r2SCAN+rVV10 predicts that TlSbO3 (P6322) has an interlayer slip barrier per unit area of 5.59 meV/Å² and an interlayer sliding barrier (at the harder gap if there are two) of 5.59 meV/Å².
rev-vdW-DF2 predicts that SiS2 (P21/c, no. 14) has an interlayer slip barrier per unit area of 2.03 meV/Å² and an interlayer sliding barrier (at the harder gap if there are two) of 2.03 meV/Å².
r2SCAN+rVV10 predicts that PbBi2Se4 (R-3m) has an interlayer slip barrier per unit area of 2.67 meV/Å².
r2SCAN+D4 predicts that beta-GaGeTe has an interlayer slip barrier per unit area of 1.21 meV/Å² and an interlayer sliding barrier (at the harder gap if there are two) of 1.21 meV/Å².
rev-vdW-DF2 predicts that TiS5 (Cmcm, no. 63) has an interlayer slip barrier per unit area of 3.56 meV/Å² and an interlayer sliding barrier (at the harder gap if there are two) of 3.56 meV/Å².
optB86b-vdW gives ScSbS3 (R3m, no. 160) an interlayer slip barrier per unit area of 2.18 meV/Å² and an interlayer sliding barrier (at the harder gap if there are two) of 2.18 meV/Å².
rev-vdW-DF2 predicts that K2Y2S3 (R-3m, no. 166) has an interlayer slip barrier per unit area of 0.21 meV/Å² and an interlayer sliding barrier (at the harder gap if there are two) of 0.21 meV/Å².
r2SCAN+rVV10 predicts that P15S2 (P-1, no. 2) has an interlayer slip barrier per unit area of 3.92 meV/Å².